Simulation summary

When orthorhombic TaCoPd (Cmcm) is calculated with DFT (r2SCAN), the electrons per atom (filled shells, Ta 5d) is 4.0, the band centre from the Fermi level (filled shells, Ta 5d) is -2.95 eV, the electrons per atom (filled shells, Co 3d) is 7.8, the band centre from the Fermi level (filled shells, Co 3d) is -2.43 eV, the electrons per atom (filled shells, Pd 4d) is 9.2 and the band centre from the Fermi level (filled shells, Pd 4d) is -3.60 eV. When tetragonal VW₄B₃ (P4/mbm) is calculated with DFT (r2SCAN), the density is 14.94 g/cm³, the energy above competing phases is 16 meV/atom, the cohesive energy is 7.34 eV/atom and the states at Fermi level is 0.42 per eV per atom.